Simulation summary

formula & space group & functional & magnetic moment [μB per formula unit] \\
\hline
Mn-Co-Ni compound Mn2CoNi & Pmmm & DFT (PBEsol) & 0.00 \\